Formula & Space group & System & Method & Result \\
\hline
BaPbCu$_2$F$_8$ & I422 & - & DFT (r2SCAN) & enthalpy of formation -2.61 eV per atom \\
ordered Ga$_{0.5}$Al$_{0.5}$Sb & R3m & biaxial ε$_∥$ = -1%, (0001) plane & HSE06@PBE & computed band gap 1.19 eV \\
MnCuGe & F-43m & double counting: fixed, kelvin: 600 & PBEsol+DMFT at 600 K with a fixed double counting, paramagnetic & energy gap from paramagnetic DMFT 0.0 eV; DMFT long-time local moment along one axis in the paramagnetic state, maximum over sites 3.6 μ_B; maximum instantaneous local moment along a single axis (DMFT) 3.77 μ_B \\
lucabindiite (KAs$_4$O$_6$Cl) & - & (0001) facet & r²SCAN+rVV10 & surface ionisation energy I at the semilocal level 6.63 eV; surface EA (semi-local DFT) 2.71 eV \\